Calculated properties

* C2H3CuN4 (P21/c): r²SCAN and r²SCAN+rVV10 highest polar LO phonon frequency 3562 cm^-1
* IrMg2Ba (Cmcm): r2SCAN C44 18.0 GPa, C55 35.4 GPa, C66 22.2 GPa
* LaNiCu (P-6m2): r2SCAN La-5d N(EF) per eV per La atom 0.89, La-4f N(EF) per eV per La atom 0.072, Ni-3d N(EF) per eV per Ni atom 0.42, Cu-3d N(EF) per eV per Cu atom 0.093
* SrNb2O6 (P21/c), holes: r²SCAN + spin-orbit coupling (remark: The holes are so heavy that they may hop rather than move in bands, which the calculation assumes) (S²σ/τ)_max at T = 300 K 12 ×10¹⁰ W/(m K² s), (S²σ/τ)_max at T = 600 K 14 ×10¹⁰ W/(m K² s), (S²σ/τ)_max at T = 900 K 14 ×10¹⁰ W/(m K² s)
* CdMgS2 (P3m1), free carriers (electrons): HSE06 + spin-orbit coupling thermoelectric power (TEP) at 600 K with doping of 1e+18 per cubic centimetre -392 μV/K, thermoelectric power (TEP) at 600 K with doping of 1e+19 per cubic centimetre -203 μV/K, thermoelectric power (TEP) at 600 K with doping of 1e+20 per cubic centimetre -66 μV/K
* VMg32Bi15O72 (P3): r2SCAN D_calc 6.21 g/cm3, E_compound − E_competing phases 6 meV/atom, energy of cohesion 4.57 eV/atom
* C15H15Cl2N3O4 (P-1): r²SCAN+rVV10 ΔHf -0.24 eV/atom
* LuCuO3 (Pnma): HSE06 Heyd–Scuseria–Ernzerhof (HSE06) bulk modulus B 140 GPa, shear modulus (HSE06) 71 GPa, Young's modulus calculated with HSE06 183 GPa
* PdRh5V6 (Pm): r2SCAN bare plasma frequency ωpl 2.69 eV, rms electron group velocity at EF 2.64 ×10⁵ m/s, bulk resistivity × electron mean free path 20.6 ×10⁻¹⁶ Ω m², lowest plasma frequency ωp 1.63 eV, largest principal value of ωp 3.50 eV, product of bulk resistivity and mean free path (ρ0λ) along the optimal axis 11.9 ×10⁻¹⁶ Ω m²
* YAu2Al (R-3m): r2SCAN number of electrons in occupied 4d states per Y atom 2.1, yttrium 4d band centre (filled states only, Fermi level at zero) -2.90 eV, number of electrons in occupied 5d states per Au atom 9.6, gold 5d band centre (filled states only, Fermi level at zero) -5.32 eV, number of electrons in occupied 3p states per Al atom 2.5, aluminum 3p band centre (filled states only, Fermi level at zero) -3.40 eV
* PdAg2CaF6 (C2/m): r²SCAN + spin-orbit coupling (remark: The undoped crystal's own electrons and holes change the coefficient by 10 μV/K or more up to 10¹⁸ per cm³ at 900 K, and the second set's often at heavier doping and lower temperature too. Those values hang on the gap, and on giving electrons and holes the same relaxation time. r2SCAN usually makes a gap too narrow. HSE06 gives these bands a gap of 3.35 eV; The holes are so heavy that they may hop rather than move in bands, which the calculation assumes) electrical conductivity per relaxation time σ/τ of the undoped material in its most conductive direction at 900 K 0.00098 ×10¹⁸ per Ω m s, undoped conductivity-to-relaxation-time ratio in the second most conductive principal direction at 900 K 0.00035 ×10¹⁸ per Ω m s, undoped electrical conductivity over relaxation time along the third principal axis at 900 K 0.00019 ×10¹⁸ per Ω m s
* amorphous GeO2, Gd on Ge's site, mean over sites: HSE06 (remark: this method failed its lab check; a learned potential made the glass) (0/-) CTL above the VBM 2.14 eV, (0/-) CTL below the CBM 3.09 eV